With r2SCAN+rVV10, we obtain for glassy Si-Al-O-N (cation ratio Si:Al = 67:33, N/(N+O) = 0.37) (remark: a learned potential made the glass) an isochoric specific heat capacity from harmonic phonons at 500 K of 0.978 J/(g K) and an isochoric specific heat capacity from harmonic phonons at 600 K of 1.04 J/(g K).
Calculations on glassy LaHfZrOx (La:Hf:Zr = 64:30:6) with r2SCAN+rVV10 (remark: a learned potential made the glass) yield an isochoric specific heat capacity from harmonic phonons at 500 K of 0.354 J/(g K) and an isochoric specific heat capacity from harmonic phonons at 600 K of 0.362 J/(g K).
Calculations on melt-quenched amorphous Ni–Cu–Al–P (41 at.% Ni, 24 at.% Cu, 23 at.% Al and 12 at.% P) with r2SCAN (remark: a learned potential made the glass) yield an isochoric specific heat capacity from harmonic phonons at 100 K of 0.261 J/(g K), an isochoric specific heat capacity from harmonic phonons at 150 K of 0.355 J/(g K), an isochoric specific heat capacity from harmonic phonons at 200 K of 0.408 J/(g K), an isochoric specific heat capacity from harmonic phonons at 250 K of 0.439 J/(g K), an isochoric specific heat capacity from harmonic phonons at room temperature of 0.457 J/(g K) and an isochoric specific heat capacity from harmonic phonons at 400 K of 0.477 J/(g K).
With r2SCAN+rVV10, we obtain for glassy Hf-Sc-Zr-O-N (cation ratio Hf:Sc:Zr = 64:28:8, N/(N+O) = 0.22) (remark: a learned potential made the glass) an isochoric specific heat capacity from harmonic phonons at 100 K of 0.130 J/(g K), an isochoric specific heat capacity from harmonic phonons at 150 K of 0.196 J/(g K), an isochoric specific heat capacity from harmonic phonons at 200 K of 0.249 J/(g K), an isochoric specific heat capacity from harmonic phonons at 250 K of 0.288 J/(g K), an isochoric specific heat capacity from harmonic phonons at room temperature of 0.316 J/(g K) and an isochoric specific heat capacity from harmonic phonons at 400 K of 0.352 J/(g K).
Calculations on glassy Ge–Si–Sb–Se (23 at.% Ge, 18 at.% Si, 18 at.% Sb and 41 at.% Se) with r2SCAN+rVV10 (remark: a learned potential made the glass) yield an isochoric specific heat capacity from harmonic phonons at 500 K of 0.318 J/(g K) and an isochoric specific heat capacity from harmonic phonons at 600 K of 0.321 J/(g K).
Calculations on amorphous Ni80Pd20 with r2SCAN (remark: a learned potential made the glass) yield an isochoric specific heat capacity from harmonic phonons at 100 K of 0.218 J/(g K), an isochoric specific heat capacity from harmonic phonons at 150 K of 0.283 J/(g K), an isochoric specific heat capacity from harmonic phonons at 200 K of 0.314 J/(g K), an isochoric specific heat capacity from harmonic phonons at 250 K of 0.331 J/(g K), an isochoric specific heat capacity from harmonic phonons at room temperature of 0.341 J/(g K) and an isochoric specific heat capacity from harmonic phonons at 400 K of 0.351 J/(g K).
With r2SCAN+rVV10, we obtain for amorphous B45Zn22Al17Ca16 oxide (remark: a learned potential made the glass) an isochoric specific heat capacity from harmonic phonons at 100 K of 0.288 J/(g K), an isochoric specific heat capacity from harmonic phonons at 150 K of 0.425 J/(g K), an isochoric specific heat capacity from harmonic phonons at 200 K of 0.537 J/(g K), an isochoric specific heat capacity from harmonic phonons at 250 K of 0.629 J/(g K), an isochoric specific heat capacity from harmonic phonons at room temperature of 0.704 J/(g K) and an isochoric specific heat capacity from harmonic phonons at 400 K of 0.817 J/(g K).
Calculations on glassy SiN (atomic ratio Si:N = 59:41, 2.867 g/cm3) with r2SCAN+rVV10 (remark: a learned potential made the glass) yield an isochoric specific heat capacity from harmonic phonons at 500 K of 0.916 J/(g K) and an isochoric specific heat capacity from harmonic phonons at 600 K of 0.968 J/(g K).
With r2SCAN+rVV10, we obtain for glassy AlTiLaOx (Al:Ti:La = 65:19:16) (remark: a learned potential made the glass) an isochoric specific heat capacity from harmonic phonons at 100 K of 0.207 J/(g K), an isochoric specific heat capacity from harmonic phonons at 150 K of 0.336 J/(g K), an isochoric specific heat capacity from harmonic phonons at 200 K of 0.444 J/(g K), an isochoric specific heat capacity from harmonic phonons at 250 K of 0.531 J/(g K), an isochoric specific heat capacity from harmonic phonons at room temperature of 0.599 J/(g K) and an isochoric specific heat capacity from harmonic phonons at 400 K of 0.689 J/(g K).
Calculations on glassy Ge–Te–S (35 at.% Ge, 34 at.% Te and 31 at.% S) with r2SCAN+rVV10 (remark: a learned potential made the glass) yield an isochoric specific heat capacity from harmonic phonons at 100 K of 0.207 J/(g K), an isochoric specific heat capacity from harmonic phonons at 150 K of 0.250 J/(g K), an isochoric specific heat capacity from harmonic phonons at 200 K of 0.273 J/(g K), an isochoric specific heat capacity from harmonic phonons at 250 K of 0.287 J/(g K), an isochoric specific heat capacity from harmonic phonons at room temperature of 0.295 J/(g K) and an isochoric specific heat capacity from harmonic phonons at 400 K of 0.304 J/(g K).
Calculations on glassy As–Te–Se–S (15 at.% As, 33 at.% Te, 26 at.% Se and 26 at.% S) with r2SCAN+rVV10 (remark: a learned potential made the glass) yield an isochoric specific heat capacity from harmonic phonons at 100 K of 0.215 J/(g K), an isochoric specific heat capacity from harmonic phonons at 150 K of 0.251 J/(g K), an isochoric specific heat capacity from harmonic phonons at 200 K of 0.270 J/(g K), an isochoric specific heat capacity from harmonic phonons at 250 K of 0.280 J/(g K), an isochoric specific heat capacity from harmonic phonons at room temperature of 0.287 J/(g K) and an isochoric specific heat capacity from harmonic phonons at 400 K of 0.294 J/(g K).
Calculations on glassy (In0.81Ga0.19)2O3 with r2SCAN+rVV10 (remark: a learned potential made the glass) yield an isochoric specific heat capacity from harmonic phonons at 500 K of 0.435 J/(g K) and an isochoric specific heat capacity from harmonic phonons at 600 K of 0.448 J/(g K).
With r2SCAN+rVV10, we obtain for amorphous Nb68La32 oxide (remark: a learned potential made the glass) an isochoric specific heat capacity from harmonic phonons at 500 K of 0.497 J/(g K) and an isochoric specific heat capacity from harmonic phonons at 600 K of 0.514 J/(g K).
With r2SCAN, we obtain for melt-quenched amorphous Fe–Ge (65 at.% Fe and 35 at.% Ge) (remark: a learned potential made the glass) an isochoric specific heat capacity from harmonic phonons at 100 K of 0.243 J/(g K), an isochoric specific heat capacity from harmonic phonons at 150 K of 0.314 J/(g K), an isochoric specific heat capacity from harmonic phonons at 200 K of 0.348 J/(g K), an isochoric specific heat capacity from harmonic phonons at 250 K of 0.367 J/(g K), an isochoric specific heat capacity from harmonic phonons at room temperature of 0.377 J/(g K) and an isochoric specific heat capacity from harmonic phonons at 400 K of 0.389 J/(g K).
With r2SCAN+rVV10, we obtain for glassy TaBaOx (Ta:Ba = 64:36) (remark: a learned potential made the glass) an isochoric specific heat capacity from harmonic phonons at 100 K of 0.146 J/(g K), an isochoric specific heat capacity from harmonic phonons at 150 K of 0.198 J/(g K), an isochoric specific heat capacity from harmonic phonons at 200 K of 0.238 J/(g K), an isochoric specific heat capacity from harmonic phonons at 250 K of 0.267 J/(g K), an isochoric specific heat capacity from harmonic phonons at room temperature of 0.289 J/(g K) and an isochoric specific heat capacity from harmonic phonons at 400 K of 0.318 J/(g K).
With r2SCAN, we obtain for melt-quenched amorphous Zr–Cu (67 at.% Zr and 33 at.% Cu) (remark: a learned potential made the glass) an isochoric specific heat capacity from harmonic phonons at 100 K of 0.218 J/(g K), an isochoric specific heat capacity from harmonic phonons at 150 K of 0.259 J/(g K), an isochoric specific heat capacity from harmonic phonons at 200 K of 0.277 J/(g K), an isochoric specific heat capacity from harmonic phonons at 250 K of 0.286 J/(g K), an isochoric specific heat capacity from harmonic phonons at room temperature of 0.291 J/(g K) and an isochoric specific heat capacity from harmonic phonons at 400 K of 0.297 J/(g K).
With r2SCAN+rVV10, we obtain for glassy Ge–As–Se–S (27 at.% Ge, 23 at.% As, 44 at.% Se and 6 at.% S) (remark: a learned potential made the glass) an isochoric specific heat capacity from harmonic phonons at 500 K of 0.331 J/(g K) and an isochoric specific heat capacity from harmonic phonons at 600 K of 0.334 J/(g K).
Calculations on glassy SiPOx (Si:P = 70:30) with r2SCAN+rVV10 (remark: a learned potential made the glass) yield an isochoric specific heat capacity from harmonic phonons at 100 K of 0.264 J/(g K), an isochoric specific heat capacity from harmonic phonons at 150 K of 0.411 J/(g K), an isochoric specific heat capacity from harmonic phonons at 200 K of 0.536 J/(g K), an isochoric specific heat capacity from harmonic phonons at 250 K of 0.641 J/(g K), an isochoric specific heat capacity from harmonic phonons at room temperature of 0.730 J/(g K) and an isochoric specific heat capacity from harmonic phonons at 400 K of 0.867 J/(g K).
Calculations on glassy silicon zinc phosphorus oxide (Zn/(Si+Zn+P) = 0.12, P/(Si+Zn+P) = 0.08) with r2SCAN+rVV10 (remark: a learned potential made the glass; the cells have voids) yield an isochoric specific heat capacity from harmonic phonons at 100 K of 0.265 J/(g K), an isochoric specific heat capacity from harmonic phonons at 150 K of 0.402 J/(g K), an isochoric specific heat capacity from harmonic phonons at 200 K of 0.517 J/(g K), an isochoric specific heat capacity from harmonic phonons at 250 K of 0.613 J/(g K), an isochoric specific heat capacity from harmonic phonons at room temperature of 0.694 J/(g K) and an isochoric specific heat capacity from harmonic phonons at 400 K of 0.818 J/(g K).
Calculations on amorphous Co40Fe40B20 with r2SCAN (remark: a learned potential made the glass) yield an isochoric specific heat capacity from harmonic phonons at 100 K of 0.231 J/(g K), an isochoric specific heat capacity from harmonic phonons at 150 K of 0.328 J/(g K), an isochoric specific heat capacity from harmonic phonons at 200 K of 0.386 J/(g K), an isochoric specific heat capacity from harmonic phonons at 250 K of 0.423 J/(g K), an isochoric specific heat capacity from harmonic phonons at room temperature of 0.447 J/(g K) and an isochoric specific heat capacity from harmonic phonons at 400 K of 0.475 J/(g K).
With r2SCAN+rVV10, we obtain for amorphous Si78Mg22 oxide (remark: a learned potential made the glass) an isochoric specific heat capacity from harmonic phonons at 500 K of 0.991 J/(g K) and an isochoric specific heat capacity from harmonic phonons at 600 K of 1.05 J/(g K).
With r2SCAN+rVV10, we obtain for glassy SnInGeAlOx (Sn:In:Ge:Al = 46:24:22:8) (remark: a learned potential made the glass) an isochoric specific heat capacity from harmonic phonons at 500 K of 0.482 J/(g K) and an isochoric specific heat capacity from harmonic phonons at 600 K of 0.499 J/(g K).
With r2SCAN+rVV10, we obtain for glassy NbTiGaOx (Nb:Ti:Ga = 58:27:15) (remark: a learned potential made the glass) an isochoric specific heat capacity from harmonic phonons at 500 K of 0.625 J/(g K) and an isochoric specific heat capacity from harmonic phonons at 600 K of 0.648 J/(g K).
With r2SCAN+rVV10, we obtain for glassy Si-Al-O-N (cation ratio Si:Al = 82:18, N/(N+O) = 0.23) (remark: a learned potential made the glass) an isochoric specific heat capacity from harmonic phonons at 100 K of 0.235 J/(g K), an isochoric specific heat capacity from harmonic phonons at 150 K of 0.390 J/(g K), an isochoric specific heat capacity from harmonic phonons at 200 K of 0.523 J/(g K), an isochoric specific heat capacity from harmonic phonons at 250 K of 0.637 J/(g K), an isochoric specific heat capacity from harmonic phonons at room temperature of 0.732 J/(g K) and an isochoric specific heat capacity from harmonic phonons at 400 K of 0.877 J/(g K).
With r2SCAN+rVV10, we obtain for amorphous Hf60Zr33Sr7 oxide (remark: a learned potential made the glass) an isochoric specific heat capacity from harmonic phonons at 100 K of 0.134 J/(g K), an isochoric specific heat capacity from harmonic phonons at 150 K of 0.201 J/(g K), an isochoric specific heat capacity from harmonic phonons at 200 K of 0.254 J/(g K), an isochoric specific heat capacity from harmonic phonons at 250 K of 0.293 J/(g K), an isochoric specific heat capacity from harmonic phonons at room temperature of 0.321 J/(g K) and an isochoric specific heat capacity from harmonic phonons at 400 K of 0.356 J/(g K).
With r2SCAN+rVV10, we obtain for glassy P–Te–Se (9 at.% P, 40 at.% Te and 51 at.% Se) (remark: a learned potential made the glass) an isochoric specific heat capacity from harmonic phonons at 100 K of 0.199 J/(g K), an isochoric specific heat capacity from harmonic phonons at 150 K of 0.227 J/(g K), an isochoric specific heat capacity from harmonic phonons at 200 K of 0.241 J/(g K), an isochoric specific heat capacity from harmonic phonons at 250 K of 0.249 J/(g K), an isochoric specific heat capacity from harmonic phonons at room temperature of 0.253 J/(g K) and an isochoric specific heat capacity from harmonic phonons at 400 K of 0.258 J/(g K).
With r2SCAN+rVV10, we obtain for glassy Hf-Al-Si-O-N (cation ratio Hf:Al:Si = 54:23:23, N/(N+O) = 0.5) (remark: a learned potential made the glass) an isochoric specific heat capacity from harmonic phonons at 500 K of 0.405 J/(g K) and an isochoric specific heat capacity from harmonic phonons at 600 K of 0.423 J/(g K).
With r2SCAN+rVV10, we obtain for amorphous Ti60Ta21Nb19 oxide (remark: a learned potential made the glass) an isochoric specific heat capacity from harmonic phonons at 500 K of 0.587 J/(g K) and an isochoric specific heat capacity from harmonic phonons at 600 K of 0.609 J/(g K).
Calculations on amorphous In59Al33Si8 oxide with r2SCAN+rVV10 (remark: a learned potential made the glass) yield an isochoric specific heat capacity from harmonic phonons at 500 K of 0.535 J/(g K) and an isochoric specific heat capacity from harmonic phonons at 600 K of 0.556 J/(g K).
Calculations on glassy GaZnOx (Ga:Zn = 62:38) with r2SCAN+rVV10 (remark: a learned potential made the glass) yield an isochoric specific heat capacity from harmonic phonons at 500 K of 0.578 J/(g K) and an isochoric specific heat capacity from harmonic phonons at 600 K of 0.597 J/(g K).
Calculations on glassy ZrTaAlSiOx (Zr:Ta:Al:Si = 48:29:18:5) with r2SCAN+rVV10 (remark: a learned potential made the glass) yield an isochoric specific heat capacity from harmonic phonons at 100 K of 0.158 J/(g K), an isochoric specific heat capacity from harmonic phonons at 150 K of 0.245 J/(g K), an isochoric specific heat capacity from harmonic phonons at 200 K of 0.315 J/(g K), an isochoric specific heat capacity from harmonic phonons at 250 K of 0.368 J/(g K), an isochoric specific heat capacity from harmonic phonons at room temperature of 0.408 J/(g K) and an isochoric specific heat capacity from harmonic phonons at 400 K of 0.461 J/(g K).
With r2SCAN+rVV10, we obtain for glassy In–Ge–Se (19 at.% In, 47 at.% Ge and 34 at.% Se) (remark: a learned potential made the glass) an isochoric specific heat capacity from harmonic phonons at 100 K of 0.212 J/(g K), an isochoric specific heat capacity from harmonic phonons at 150 K of 0.252 J/(g K), an isochoric specific heat capacity from harmonic phonons at 200 K of 0.271 J/(g K), an isochoric specific heat capacity from harmonic phonons at 250 K of 0.281 J/(g K), an isochoric specific heat capacity from harmonic phonons at room temperature of 0.287 J/(g K) and an isochoric specific heat capacity from harmonic phonons at 400 K of 0.293 J/(g K).